DFT results

Q: What does r2SCAN give for Hf<sub>5</sub>In<sub>3</sub> (space group P4/mmm)?
A: The DOS(E<sub>F</sub>) is 0.77 per eV per atom.

Task: estimate the r2SCAN+rVV10 result for La<sub>2</sub>AuSb<sub>4</sub> (space group P-4m2).
Answer: DOS(E<sub>F</sub>) 0.43 per eV per atom

Q: What does r2SCAN give for Hf<sub>2</sub>Mn<sub>3</sub>Ge (space group P6<sub>3</sub>/mmc)?
A: The DOS(E<sub>F</sub>) is 0.47 per eV per atom.

Q: What does r2SCAN give for Ni<sub>2</sub>ZrGa (space group P6<sub>3</sub>/mmc)?
A: The DOS(E<sub>F</sub>) is 0.63 per eV per atom.

Q: What does r2SCAN give for FePd<sub>8</sub>Pt<sub>2</sub> (space group C2/m)?
A: The DOS(E<sub>F</sub>) is 0.98 per eV per atom.

Task: estimate the r2SCAN result for MgPtCuZn (space group F-43m).
Answer: DOS(E<sub>F</sub>) 0.30 per eV per atom

Task: estimate the r2SCAN result for ordered CeW<sub>0.5</sub>Mo<sub>0.5</sub>N<sub>3</sub> (space group P2<sub>1</sub>/c).
Answer: DOS(E<sub>F</sub>) 0.55 per eV per atom

Task: estimate the r2SCAN result for Ba3RhAu (space group P21/m).
Answer: DOS(E<sub>F</sub>) 0.45 per eV per atom

Task: estimate the r2SCAN result for CaPdAs (space group I4<sub>1</sub>md).
Answer: DOS(E<sub>F</sub>) 0.32 per eV per atom

Task: estimate the r2SCAN result for half-Heusler LiInSn (space group F-43m).
Answer: DOS(E<sub>F</sub>) 0.039 per eV per atom

Task: estimate the r2SCAN result for Pd6Cu5Al (space group Cmmm).
Answer: DOS(E<sub>F</sub>) 0.23 per eV per atom

Task: estimate the r2SCAN+rVV10 result for KBi2Cl8 (space group Cmmm).
Answer: DOS(E<sub>F</sub>) 0.041 per eV per atom

Task: estimate the r2SCAN result for MgCoSi<sub>3</sub> (space group Cmmm).
Answer: DOS(E<sub>F</sub>) 0.38 per eV per atom

Task: estimate the r2SCAN result for RhAu<sub>4</sub>Zn<sub>5</sub> (space group P4/mmm).
Answer: DOS(E<sub>F</sub>) 0.25 per eV per atom

Q: What does r2SCAN give for Sc<sub>12</sub>FeAl<sub>3</sub> (space group Cmmm)?
A: The DOS(E<sub>F</sub>) is 0.78 per eV per atom.

Q: What does r2SCAN give for Sr<sub>2</sub>CuZnGa<sub>2</sub> (space group Ibam)?
A: The DOS(E<sub>F</sub>) is 0.52 per eV per atom.

Task: estimate the r2SCAN result for Fe<sub>2</sub>Ni<sub>3</sub>Ir<sub>5</sub> (space group C2/m).
Answer: DOS(E<sub>F</sub>) 0.74 per eV per atom

Task: estimate the r2SCAN result for MgTiRhPt (space group F-43m).
Answer: DOS(E<sub>F</sub>) 0.74 per eV per atom

Task: estimate the r2SCAN result for LaPd<sub>2</sub>Si<sub>2</sub> (space group P4/nmm).
Answer: DOS(E<sub>F</sub>) 0.50 per eV per atom

Task: estimate the r2SCAN result for Ti<sub>2</sub>CTe (space group P6<sub>3</sub>/mmc).
Answer: DOS(E<sub>F</sub>) 0.32 per eV per atom

Q: What does r2SCAN give for Ca2Ag3AlGe4 (space group P-4m2)?
A: The DOS(E<sub>F</sub>) is 0.22 per eV per atom.

Q: What does r2SCAN give for Cr<sub>3</sub>GeC (space group Cmcm)?
A: The DOS(E<sub>F</sub>) is 0.45 per eV per atom.

Task: estimate the r2SCAN result for K<sub>3</sub>Ag<sub>2</sub>PbF<sub>9</sub> (space group P-3m1).
Answer: DOS(E<sub>F</sub>) 0.28 per eV per atom

Task: estimate the r2SCAN result for tetragonal trinickel phosphide.
Answer: DOS(E<sub>F</sub>) 0.54 per eV per atom

Q: What does r2SCAN give for LaRhIrSb<sub>2</sub> (space group P4/nmm)?
A: The DOS(E<sub>F</sub>) is 0.59 per eV per atom.

Q: What does r2SCAN give for Sc<sub>5</sub>Pd<sub>2</sub> (space group Cccm)?
A: The DOS(E<sub>F</sub>) is 0.79 per eV per atom.

Q: What does r2SCAN+rVV10 give for BaSrNi (space group P2<sub>1</sub>/m)?
A: The DOS(E<sub>F</sub>) is 0.67 per eV per atom.

Task: estimate the r2SCAN result for Ra<sub>3</sub>Ni<sub>2</sub>H<sub>12</sub> (space group P-3m1).
Answer: DOS(E<sub>F</sub>) 0.074 per eV per atom

Task: estimate the r2SCAN+rVV10 result for Sr<sub>3</sub>PtI<sub>3</sub> (space group P2<sub>1</sub>/m).
Answer: DOS(E<sub>F</sub>) 0.32 per eV per atom

Task: estimate the r2SCAN result for Zr<sub>5</sub>Zn<sub>2</sub>Bi (space group I4/mcm).
Answer: DOS(E<sub>F</sub>) 0.63 per eV per atom

Q: What does r2SCAN give for SrNiPdSb2 (space group P4/nmm)?
A: The DOS(E<sub>F</sub>) is 0.52 per eV per atom.

Task: estimate the r2SCAN+U result for MnIrO<sub>4</sub> (space group I4<sub>1</sub>md).
Answer: DOS(E<sub>F</sub>) 0.31 per eV per atom